formula & symmetry & functional & remark & DFT-r2SCAN reaction barrier for CH$_{4}$ dissociation starting from the free molecule and clean surface [eV] & energy barrier for CH$_{4}$ dissociation from the molecularly adsorbed state (r²SCAN) [eV] & r2SCAN saddle-point energy for CH$_{4}$ dissociation [eV] \\
\hline
CaSrSi(001) slab & Pnma, orthorhombic & r2SCAN & on (001), C next to Ca and Sr, H to Ca, Si and Sr & 0.81 & 0.94 & 0.81 \\